Simulation summary

| crystal | space group | theory | result |
|---|---|---|---|
| In3Se4 | P-43m | r2SCAN+rVV10 | stiffness matrix element C11 32.2 GPa; stiffness matrix element C12 28.7 GPa; stiffness matrix element C44 4.6 GPa |
| Mg6Rh5Pd | Cmmm | r2SCAN | stiffness matrix element C44 76.9 GPa; stiffness matrix element C55 76.8 GPa; stiffness matrix element C66 48.8 GPa |